Calculated properties

When FeAl3Si2(100) (Pbcn) on ZrO2(110) (P2_1/c) is calculated with r²SCAN+rVV10 (remark: this method failed a lab check: work of separation), the ideal work of separation is 1.56 J m⁻².

When K2U3O14Te2 [P-1, No. 2] is calculated with r2SCAN, the bulk/shear modulus ratio is 1.56, the longitudinal sound velocity is 3.26 km/s, the shear wave velocity is 1.92 km/s, the Debye sound velocity vD is 2.12 km/s, the Debye temp. is 246 K and the κ_min is 0.59 W m-1 K-1.

When monolayer WS2 in contact with Rh(110) is calculated with r²SCAN+rVV10, the rigid work of separation is 1.81 J m⁻², the equilibrium interlayer distance deq is 2.15 Å and the contact work function is 4.47 eV.

Measurements on CuSbS2 (Pnma) find a band gap of 1.5 eV (approximate). When CuSbS2 [Pnma] is calculated with HSE06, the computed bandgap is 1.50 eV.

When a configurationally random alloy of Si2.833Te0.167N4 [P6_3/m, No. 176] is calculated with HSE06, the computed bandgap is 3.06 eV.

We ran r²SCAN+U on Pt3CuO6 [Cmmm, No. 65] and found that its ε″ (interband, 0.5 eV) is 0.11, its ε″ (interband, 0.75 eV) is 0.29, its ε″ (interband, 1 eV) is 0.96, its ε″ (interband, 1.25 eV) is 1.9, its ε″ (interband, 1.5 eV) is 3.0 and its ε″ (interband, 2 eV) is 8.6.

When SnPdMgSc [F-43m, No. 216] is calculated with r2SCAN, the modulus of rigidity (G) is 15.6 GPa, the modulus of elasticity is 44.0 GPa, the Poisson ratio (ν) is 0.41, the ρ_calc is 6.32 g/cc, the modulus of hydrostatic compression is 85.2 GPa and the universal anisotropy factor AU is 23.

We ran r2SCAN on MgBO2F [P2_1/c, No. 14] and found that its net magnetization is 0.00 μB per atom.

When SnGeSe3 [P21/c] is calculated with r²SCAN+rVV10, the exfoliation energy of the unrelaxed monolayer is 24.4 meV/Å², the interlayer spacing in the crystal is 7.24 Å and the shortest interlayer contact is 3.54 Å.

We ran r²SCAN+rVV10 on C2H8CdCl2N4S2 [Pmn2_1, No. 31] and found that its ΔEf is -0.46 eV/atom.

We ran r2SCAN on SrMg9Al3 [C2/m] and found that its optical reflectivity R at 450 nm is 80 %, its optical reflectivity R at 550 nm is 80 %, its optical reflectivity R at 633 nm is 80 % and its optical reflectivity R at 650 nm is 80 %.

When La6AuGe2 [Immm] is calculated with r2SCAN, the La 5d projected DOS at the Fermi level (states/eV per La atom) is 1.05, the La 4f projected DOS at the Fermi level (states/eV per La atom) is 0.092, the Au 5d projected DOS at the Fermi level (states/eV per Au atom) is 0.16, the Ge 4s projected DOS at the Fermi level (states/eV per Ge atom) is 0.020 and the Ge 4p projected DOS at the Fermi level (states/eV per Ge atom) is 0.21.

When cubic CeO2 (biaxially strained by +2% in the (001) plane) is calculated with r2SCAN, the E_strained − E_unstrained is 12.14 meV/atom and the mean in-plane stress σ∥ (positive = tensile) is 7.685 GPa.

When OsNaRbF6 [P312, No. 149] is calculated with r2SCAN, the electron DOS effective mass is 25 m₀, the 300 K effective density of conduction-band states NC is 3.1e+21 cm^-3, the energy of the next same-spin conduction band above the lowest conduction band is 0.00 eV, the energy separation to the opposite-spin conduction band minimum is 2.19 eV, the hole density-of-states effective mass is 18 m₀ and the effective DOS Nv (T = 300 K) is 1.9e+21 cm^-3.

We ran PBEsol+DMFT on a two-dimensional crystal of TlMoOI4 [C2, No. 5] (1-layer-thick film) (remark: not the ground state) and found that its maximum long-time d-shell magnetic moment in the paramagnetic phase is 0.943 μB and its highest instantaneous on-site magnetic moment of the d electrons is 1.796 μB.

We ran r2SCAN on GaAuSc [P-6m2, No. 187] and found that its free-carrier plasma energy without interband screening is 3.88 eV, its lowest of the three principal unscreened plasma energies is 3.62 eV, its lowest plasmon frequency is 12.79 eV, its plasmonic figure of merit −ε′/ε″ at 633 nm is 0.02, its fraction of incident sunlight absorbed by an opaque specimen is 46 % and its T_vis of a 10 nm film is 28 %.

We ran r2SCAN on Mo2VHfN4 [P3m1, No. 156] and found that its ρ_calc is 9.804 g/cc, its nearest-neighbor distance averaged over all atoms is 2.151 Å, its length of lattice vector a is 2.885 Å, its c is 11.21 Å and its ⟨dNN⟩ (Hf site, 6-fold coordination) is 2.246 Å.

When Al5PAs2Sb2 [R3m] is calculated with HSE06 (remark: doubtful: it includes the strain energy of another functional's geometry), the ΔEf is -0.45 eV/atom.

We ran r2SCAN on YAg2ScO4 [R-3m] (no spin) and found that its atomic volume is 15.2 A^3/atom.

When ZnFe2Sc2 [Immm, No. 71] is calculated with PET-OMat-S (machine-learned potential), the G_VRH is 34.36 GPa, the Young's modulus E in the Hill approximation is 91.78 GPa, the νH is 0.336, the longitudinal acoustic velocity (polycrystalline average) is 5.006 km/s, the transverse sound velocity vt of the polycrystalline aggregate is 2.491 km/s and the Debye temperature from elastic constants is 330.2 K.

We ran r2SCAN on Zr6Al2ZnN9 [R3m, No. 160] and found that its ΔEf is -1.67 eV/atom.

We ran r2SCAN on Ag5ZnGa6 [C2/m] and found that its dNN(Zn–Ga) is 2.74 Å and its dNN(Ag–Ga) is 2.76 Å.

We ran r²SCAN+D3(BJ) on GaAsS3Se [P1] and found that its average ε∞ is 5.762 and its directionally averaged long-wavelength refractive index is 2.400.

We ran r²SCAN+rVV10 on Ba2GeTe2Se2 [P2_1/m, No. 11] and found that its net magnetization is 0.00 μB per atom.